Sr2CuAu3As4 (P-4m2) by r2SCAN → modulus of the copper nuclear quadrupole coupling e²Qq/h 0.379 MHz, max. NQR freq. (Cu) 0.190 MHz
La3AuGa3Ge2 (P-62m) by r2SCAN → modulus of the gallium nuclear quadrupole coupling e²Qq/h 16.6 MHz, max. NQR freq. (Ga) 8.82 MHz, Vzz(Ge) -16.5 ×10²¹ V/m², η of the EFG at Ge 0.00, modulus of the germanium nuclear quadrupole coupling e²Qq/h 78.2 MHz, max. NQR freq. (Ge) 13.0 MHz
LaMnGe2 (Cmcm) by r2SCAN → modulus of the manganese nuclear quadrupole coupling e²Qq/h 3.09 MHz, max. NQR freq. (Mn) 0.925 MHz
tetragonal Zr₂PdH₂ (I4/mmm, #139) by r2SCAN → modulus of the palladium nuclear quadrupole coupling e²Qq/h 71.7 MHz, max. NQR freq. (Pd) 21.5 MHz, Vzz(H) 0.06 ×10²¹ V/m², η of the EFG at H 0.00, modulus of the hydrogen nuclear quadrupole coupling e²Qq/h 0.0039 MHz, max. NQR freq. (H) 0.003 MHz
scheelite ZrGeO₄ by r2SCAN → modulus of the germanium nuclear quadrupole coupling e²Qq/h 38.0 MHz, max. NQR freq. (Ge) 6.33 MHz, Vzz(O) 9.14 ×10²¹ V/m², η of the EFG at O 0.53, modulus of the oxygen nuclear quadrupole coupling e²Qq/h 5.66 MHz, max. NQR freq. (O) 1.62 MHz
triclinic C₂₀H₂₄As₂Cl₂O₄S₄ (P1̄, #2) by r2SCAN+rVV10 → modulus of the chlorine nuclear quadrupole coupling e²Qq/h 42.2 MHz, max. NQR freq. (Cl) 21.1 MHz
tetragonal ZnCrN₂ (I4̄2d, #122) by r2SCAN → modulus of the chromium nuclear quadrupole coupling e²Qq/h 7.48 MHz, max. NQR freq. (Cr) 3.74 MHz, Vzz(N) -0.60 ×10²¹ V/m², η of the EFG at N 0.16, modulus of the nitrogen nuclear quadrupole coupling e²Qq/h 0.295 MHz, max. NQR freq. (N) 0.233 MHz
Mn4CoRu (Cmmm) by r2SCAN → modulus of the ruthenium nuclear quadrupole coupling e²Qq/h 18.6 MHz, max. NQR freq. (Ru) 5.13 MHz